Calculated properties

Formula  Symmetry  Method  Result
NbIr  P4/mmm  r2SCAN  cell volume (2 atoms) 31.71 Å³; volume per atom 15.86 Å³
K2Hg7  P-3m1, trigonal  r2SCAN  cell volume (Z = 1) 265.0 Å³
Mg2AuAg  Fm-3m  PBE  volume of the conventional unit cell 291.0 Å³; number of formula units Z 4; volume per atom 18.19 Å³
CdGaAlSe3S  P1, triclinic  r²SCAN+rVV10  unit cell volume (7 atoms) 173.3 Å³